DFT results

Calculations on WNbCN (I4̄m2) with PBEsol yield a unit-cell volume of 166.5 Å³ and a number of atoms in the cell of 16.
With r²SCAN+U, we obtain for MnVSbO₆ (Pbcn) a volume of the unit cell of 397.1 Å³, a number of atoms in the cell of 36 and a volume per atom of 11.03 Å³.
Calculations on ordered In₂Sb₀.₅As₀.₅Bi (I4̄) with MACE-MPA-0 (machine-learned potential) yield a unit cell volume of 578.0 Å³ and a number of atoms in the cell of 16.
Calculations on AuNiPdSn (P3m1) with PBE yield a cell volume of 75.00 Å³ and a number of formula units Z of 1.
With HSEsol, we obtain for SmIr₂Sn₂ (I4/mmm) a volume of the unit cell of 214.6 Å³, a number of formula units Z of 2 and a volume per atom of 21.46 Å³.
Calculations on Ti3MoSi3Ge (Pmm2) with PBEsol yield a volume of the unit cell (Z = 1) of 116.2 Å³.
Calculations on TaHfC₂ (P3̄m1) with LDA yield a volume of the conventional unit cell of 47.76 Å³ and a number of atoms in the cell of 4.
Calculations on NaLi₃Sr₂Se₄ (Cm) with r²SCAN yield a unit cell volume of 489.7 Å³ and a number of formula units Z of 2.
With SevenNet-l3i5 (machine-learned potential), we obtain for PdNi₆Au₃Sn₂ (P3̄m1) a volume of the unit cell (Z = 1) of 174.5 Å³.
With MACE-MPA-0 (machine-learned potential), we obtain for Ga₃AlP₂As₂ (P3m1) a volume of the conventional unit cell of 178.0 Å³, a number of formula units Z of 1 and a volume per atom of 22.25 Å³.
With LDA, we obtain for ordered GaP₀.₅Sb₀.₅ (P4̄m2) a unit cell volume of 94.54 Å³ and a number of atoms in the cell of 4.
Calculations on HfAuCuAl (F-43m) with PBEsol yield a unit cell volume (16 atoms) of 257.8 Å³.
With SevenNet-l3i5 (machine-learned potential), we obtain for NaTiS2 (P-3m1) a cell volume V (4 atoms) of 73.80 Å³.
With PBEsol, we obtain for Zn4ZrBi2As2 (P4/mmm) a cell volume of 201.8 Å³ and a number of formula units Z of 1.
Calculations on Li₂Mn₃F₈ (R3̄m) with rev-vdW-DF2 yield a volume of the unit cell (hexagonal axes, Z = 3) of 514.7 Å³.
With r²SCAN, we obtain for Hf3Zr3N (Fd-3m) a cell volume (112 atoms) of 2153 Å³ and a volume per atom of 19.22 Å³.